First-principles data

crystal & symmetry & functional & V-number & variation of the optical absorption onset with polarisation [eV] & ion-clamped dielectric constant within the independent-particle approximation (IPA) & maximum theoretical power conversion efficiency (PCE) of a solar absorber layer 500 nm thick [%] & abs. coeff. (589 nm) [per μm] \\
\hline
BGa$_3$N$_4$ & Cm, monoclinic & r2SCAN with independent particles and HSE06's gap & 30.8 & 0.31 & 4.95 & 0.4 & 0.00 \\